ordered HgS$_{0.25}$Se$_{0.25}$Te$_{0.5}$ [P3m1] was studied in OFR2, where its cell volume V (8 atoms) equals 248.0 Å³. CdTlSbS [R3m] was studied in DFT (PBEsol), where its cell volume V (hexagonal axes, Z = 3) equals 369.5 Å³. Within DFT (PBE), HfZrNbN3 [Imm2] is found to have a cell volume V of 138.9 Å³ and a number of atoms in the cell of 12. Within DFT (PBEsol), YNiCo [Imma] is found to have a cell volume V (Z = 4) of 175.6 Å³. Within PET-OMat-S (machine-learned potential), CrIr$_2$ [P$\bar{6}$2m] is found to have a cell volume V of 122.3 Å³, a number of formula units Z of 3 and a volume per atom of 13.59 Å³. Sr3RuO6 [C2/m] was studied in DFT (PBEsol), where its cell volume V equals 288.8 Å³ and its number of formula units Z equals 2. Within hybrid DFT (HSE06), Bi$_2$MgO$_5$ [Pbca] is found to have a cell volume V of 887.0 Å³ and a number of formula units Z of 8. HfIr$_5$Al$_4$ [P4/mmm] was studied in TPSS, where its cell volume V equals 142.7 Å³ and its number of formula units Z equals 1. ScPuI6 [C2/m] was studied in r2SCAN+rVV10, where its cell volume V equals 680.8 Å³ and its number of atoms in the cell equals 16. Within DFT (r2SCAN), HoPtSi [Pnma] is found to have a cell volume V (12 atoms) of 219.6 Å³. CuGa$_4$ [Cmmm] was studied in DFT (r2SCAN), where its cell volume V (Z = 2) equals 170.5 Å³ and its volume per atom equals 17.05 Å³. Ga$_2$CS [R3m] was studied in SevenNet-l3i5+D3(BJ) (machine-learned potential), where its cell volume V (hexagonal axes, 12 atoms) equals 188.9 Å³. hcp Ru [P63/mmc] was studied in RPBE, where its cell volume V equals 28.00 Å³ and its number of atoms in the cell equals 2. TlGaTeSe [Ima2] was studied in MACE-MPA-0 (machine-learned potential), where its cell volume V (16 atoms) equals 488.7 Å³. Within DFT (PBEsol), ScNiO3 [Pnma] is found to have a cell volume V of 187.8 Å³ and a number of atoms in the cell of 20. Within DFT (r2SCAN), CsNbMoO6 [Ima2] is found to have a cell volume V (Z = 4) of 568.8 Å³.